Simulation summary

| Crystal | Space group | Functional | Result |
|---|---|---|---|
| RbAgCuF6 | No. 5 | r²SCAN | cell volume (Z = 2) 315.5 Å³ |
| CaB2O4-I | - | r2SCAN+rVV10 | cell volume (Z = 4) 302.7 Å³ |
| CuHf | No. 221 | SevenNet-l3i5 (machine-learned potential) | cell volume (Z = 1) 33.87 Å³ |
| PbCdSnTe4 | R3m | rev-vdW-DF2 | cell volume (hexagonal axes) 660.4 Å³; number of formula units Z 3 |
| HfVMo2N4 | P3m1 | r²SCAN | cell volume (8 atoms) 80.85 Å³; volume per atom 10.11 Å³ |
| SbSe2 | P63/mmc | rev-vdW-DF2 | cell volume (6 atoms) 153.9 Å³ |
| Ga5PAs3Sb | Cm | GGA-PBEsol | cell volume 463.6 Å³; number of formula units Z 2 |
| Zr6Re6AlSi5 | P-6 | r²SCAN | cell volume 291.2 Å³; number of formula units Z 1 |
| HfAuAl | P63/mmc | r2SCAN-L | cell volume (6 atoms) 107.8 Å³ |
| CuSiF6 | No. 163 | GGA-PBEsol | cell volume (Z = 2) 169.9 Å³ |
| Cs2CdS2 | Ibam | HSE | cell volume (Z = 4) 709.8 Å³ |
| BaSO3 | P21/m | PBEsol+D3(BJ) | cell volume (Z = 2) 154.2 Å³; volume per atom 15.42 Å³ |